[WC] Y2CoTiO6 (R-3) (remark: another spin order may be lower): total spin moment per formula unit = 3.0 μB
[r²SCAN] ScAl7N8 (Pm): total spin moment per formula unit = 0.00 μB
[HSE06+D3] ZnGa2S4 (P-3m1): magnetic moment = 0.00 μB/formula unit
[r2SCAN+rVV10] CaRh2Si2 (I4/mmm): magnetic moment = 0.00 μB per formula unit
[r2SCANh] GdC2 (I4/mmm) (remark: in its own antiferromagnetic order): net magnetic moment per f.u. = 0.00 Bohr magnetons
[HSE06] kyawthuite (BiSbO4) (C2/c): total magnetic moment = 0.00 μB per formula unit
[r²SCAN] Fe4N3 (P-43m): total magnetic moment per formula unit = 0.00 μB
[r²SCAN] MgNb2O4 (Pbcn): net moment per formula unit = 0.00 μB
[HSE06] MnPdO4 (P21212): total magnetic moment = 0.00 μB per formula unit
[r2SCAN+rVV10] VS3 (P21/m): magnetic moment = 0.00 μB/formula unit
[PBE] Fe2CoNiB2 (Fmm2) (remark: another spin order may be lower): net magnetic moment = 4.11 μB per formula unit
[r²SCAN] Cs2Ba2CeO5 (C2): total magnetic moment per formula unit = 0.00 μB
[PBEsol] Co4Al3Ni3 (P3m1) (remark: another spin order may be lower): total magnetic moment = 6.89 μB per formula unit
[HSE06] ScPtCo2 (P4/mmm) (remark: another spin order may be lower): magnetic moment per formula unit = 2.88 μB
[r2SCAN+rVV10] GaTeF7 (P1): net magnetic moment = 0.00 μB/formula unit
[r2SCAN+U] CsFe(SeO4)2 (C2/m): total spin moment per formula unit = 0.00 μB
[r²SCAN] IrRh2Co2Ni3 (Fmmm) (remark: another spin order may be lower): total spin moment = 8.4 μB per formula unit
[r2SCAN+U] CrV5O6 (P-1): total spin moment = 0.00 μB/formula unit
[r²SCAN] Lu2S3 (Pnma): net magnetic moment = 0.00 μB per formula unit
[r²SCAN] Cu2BeSiSe4 (I-42m): total magnetic moment per formula unit = 0.00 μB
[r2SCAN+rVV10] Be(OH)2 (P212121): net magnetic moment = 0.00 μB per formula unit
[PBE] FePd (R-3m): magnetic moment = 3.18 μB per formula unit
[r2SCAN+D4] ScSI (Pmmn): total spin moment = 0.00 μB per formula unit
[LDA] CoPdPt2Ni4 (Pmmm) (remark: doubtful; another spin order may be lower): total spin moment = 4.72 μB per formula unit
[r²SCAN] monazite-type BiAsO4: net magnetic moment per f.u. = 0.00 Bohr magnetons
[r2SCAN+rVV10] BiCu3SnS4 (Cm): total spin moment = 0.00 μB per formula unit
[r²SCAN] Rh3Sn (I4/mmm): net magnetic moment = 0.00 μB/formula unit
[PBEsol] GdZrSb (I4/mmm) (remark: other calculations of this phase find no net moment): total spin moment per formula unit = 7.50 μB
[r2SCAN+rVV10] K3TiS4 (C2/m): magnetic moment = 0.00 μB per formula unit
[PBEsol+SOC] Nb2CoAl3 (Cmmm) (remark: another spin order may be lower): net moment per formula unit = 0.72 μB
[rev-vdW-DF2] Ga8SbBr8Cl7 (P2): total magnetization = 0.00 μB per formula unit
[r²SCAN] Rh2PtIn3 (Immm): total spin moment per formula unit = 0.00 μB